Computed values

Task: estimate the r2SCAN result for Hf2Zn2Ga (Cmmm).
Answer: number of 5d electrons per hafnium atom in filled states 3.5, occupied Hf 5d band center relative to the Fermi level -1.99 eV, number of 3d electrons per zinc atom in filled states 9.9, occupied Zn 3d band center relative to the Fermi level -7.44 eV, number of 4s electrons per gallium atom in filled states 1.2 and occupied Ga 4s band center relative to the Fermi level -6.86 eV

Task: estimate the r2SCAN result for tetragonal Ba₃In₂F₁₂ (P4/mbm, No. 127).
Answer: Pugh's ductility index (B/G) 2.40, longitudinal speed of sound 4.27 km s⁻¹, transverse elastic wave velocity vt 2.21 km s⁻¹, mean acoustic wave velocity 2.47 km s⁻¹, TD 298 K and κ_min 0.79 W m⁻¹ K⁻¹

Q: What does r2SCAN give for Sc3GaAl (Cmcm)?
A: The orbital-resolved DOS at EF for Sc 3d (eV⁻¹ per Sc atom) is 0.58, the orbital-resolved DOS at EF for Ga 4s (eV⁻¹ per Ga atom) is 0.013, the orbital-resolved DOS at EF for Ga 4p (eV⁻¹ per Ga atom) is 0.17 and the orbital-resolved DOS at EF for Al 3p (eV⁻¹ per Al atom) is 0.21.

Q: What does r2SCAN give for YF3 (Cmcm) (at 600 K)?
A: The lattice thermal conductivity along the a axis is 3.3 W m⁻¹ K⁻¹, the κL along b is 2.7 W m⁻¹ K⁻¹ and the c-axis lattice thermal conductivity is 3.4 W m⁻¹ K⁻¹.

Q: What does SevenNet-l3i5 (machine-learned potential) give for U2NiZnSn2 (P-6m2) (+2% biaxial strain in the (0001) plane)?
A: The strain energy per atom is 9.919 meV per atom and the half-trace of the in-plane stress tensor (compression negative) is 3.933 GPa.

Q: What does HSE06 give for rock-salt InP ([111] axis strained uniaxially by -1.5%)?
A: The frequency of the lowest Γ-point optical mode (negative values denote imaginary frequencies) is 153.8 cm-1.

Task: estimate the r2SCAN result for TaMoPt2 (Pmm2).
Answer: shortest Mo–Pt distance 2.76 angstrom, Pt–Pt nearest-neighbor distance 2.76 angstrom and Ta–Ta nearest-neighbor distance 2.76 angstrom

Task: estimate the r2SCAN result for tetragonal Sr₄Zn (I4/mmm, No. 139).
Answer: rigidity modulus 9.6 GPa, Young's modulus 24.0 GPa, lateral contraction ratio ν 0.25, volumetric mass density 3.09 g/cm³, bulk modulus (K) 15.9 GPa and universal anisotropic index 0.52

Task: estimate the r2SCAN+rVV10 result for tetragonal TlGeTe₂(110) surface (I4/mcm, No. 140).
Answer: workfunction 3.70 eV

Q: What does r2SCAN+U give for triclinic Ba₂Cu₂NiF₁₂ (P1̄, No. 2) (calculated at 600 K)?
A: The frequency at 50% cumulative lattice thermal conductivity for 100 nm grains is 49 cm-1 and the frequency at 90% cumulative lattice thermal conductivity for 100 nm grains is 236 cm-1.

Q: What does r2SCAN give for orthorhombic SrLu₂O₄ (Cmcm, No. 63) (calculated at 600 K)?
A: The phononic part of the thermal conductivity is 4.2 W m⁻¹ K⁻¹, the monoisotopic lattice thermal conductivity is 4.2 W m⁻¹ K⁻¹, the polycrystalline lattice thermal conductivity (100 nm grain size) is 3.4 W m⁻¹ K⁻¹, the lattice thermal diffusivity (D_lat) is 1.5 mm²/s, the isochoric heat capacity Cv is 2.80 MJ/(m³ K) and the specific-heat-weighted anharmonic phonon linewidth in percent of frequency is 4.4.

Q: What does r2SCAN+U give for SrCoTaO5 (C2/c)?
A: The number of 3d electrons per cobalt atom in filled states is 6.8, the centroid of the occupied Co 3d PDOS (E_VBM = 0) is -4.46 eV, the number of 5d electrons per tantalum atom in filled states is 2.3, the centroid of the occupied Ta 5d PDOS (E_VBM = 0) is -3.91 eV, the number of 2p electrons per oxygen atom in filled states is 5.1 and the centroid of the occupied O 2p PDOS (E_VBM = 0) is -2.49 eV.

Q: What does r2SCAN+rVV10 give for Pb(IO3)2 (Pbcn)?
A: The high-frequency edge of the phonon DOS is 793 cm-1, the arithmetic mean of the phonon frequencies is 313 cm-1, the Debye temp. (from avg. phonon frequency) is 601 K, the widest gap in the phonon density of states is 212 cm-1, the vibrational zero-point energy is 58.2 meV per atom and the isochoric specific heat capacity (298 K) is 0.321 J g⁻¹ K⁻¹.

Task: estimate the r2SCAN result for the (10-10) surface of FeCo3Ni3 (P63/m) (11.3 Å film).
Answer: magnetic moment per atom 1.52 Bohr magnetons per atom

Q: What does r2SCAN give for PbPdF4 (I4/mcm) (at 300 K)?
A: The frequency at 50% cumulative lattice thermal conductivity for 100 nm grains is 46 cm-1 and the frequency at 90% cumulative lattice thermal conductivity for 100 nm grains is 221 cm-1.

Task: estimate the r2SCAN+rVV10 result for Ag3Bi3MnSe8 (R-3m).
Answer: average QTAIM atomic volume of Ag 19.1 Å³, average QTAIM atomic volume of Bi 23.8 Å³, average QTAIM atomic volume of Mn 11.4 Å³ and average QTAIM atomic volume of Se 28.8 Å³

Task: estimate the r2SCAN+rVV10 result for monoclinic C₄H₂N₂NiO₅S (P2₁, No. 4).
Answer: formation energy per atom -0.70 eV per atom

Task: estimate the at 0 K, the Pockels tensor result for GaAlSe3 (Pnma).
Answer: largest clamped electro-optic coefficient 0.00 pm/V, constant-strain n³r normalised by the permittivity along the field for the most favourable direction 0.00 pm/V and maximum clamped electro-optic figure of merit n³r 0.00 pm/V

Q: What does r2SCAN with HSE06 band edges give for a Zn_{Ca} center in scheelite-type CaZnF₄ (growth conditions giving the lowest defect formation energy) (remark: further charges may be stable)?
A: The defect formation energy at the valence band maximum (q = +1) is -1.22 eV and the defect formation energy at the valence band maximum (q = 0) is 0.67 eV.

Task: estimate the r2SCAN result for orthorhombic Ba₂Zn₂In (Immm, No. 71).
Answer: ρλ product along the least favorable axis 52.3 ×10⁻¹⁶ Ω m²

Task: estimate the PBEsol result for monoclinic InGaAl₂N₃As (Cm, No. 8).
Answer: theoretical band gap Eg 0.45 eV

Task: estimate the r2SCAN shifted to the HSE06 gap result for triclinic CaY₂Si₃O₁₀ (P1̄, No. 2).
Answer: index of refraction at 589 nm along a principal axis tilted 19° from b 1.72, index of refraction at 589 nm for light polarized 35° from the c-axis 1.73 and index of refraction at 589 nm along a principal axis tilted 41° from a 1.74

Q: What does r2SCAN give for tetragonal Nb₂CrB₂(100) surface (P4/mbm, No. 127) (a half-occupied layer of Cr termination above B)?
A: The atom-projected moment m of the Cr atoms closest to the surface is 3.44 μB.

Q: What does r2SCAN give for beta-SrCN₂ (remark: without LO-TO splitting)?
A: The highest optical phonon frequency at Γ is 2041 cm-1.